compound & symmetry & functional & result \\
\hline
PtNiCu2 & I4/mmm & vdW-DF2 & cell volume (8 atoms) 111.7 Å³ \\
K$_3$LiGe$_4$ & Pnma & r2SCAN & cell volume (32 atoms) 933.1 Å³ \\
Ca$_2$CoPt$_4$Ge$_3$ & P$\bar{4}$m2 & r2SCAN & cell volume (Z = 1) 182.2 Å³ \\
MgZrIrNi & F$\bar{4}$3m & HSE06 & cell volume 250.9 Å³; number of formula units Z 4 \\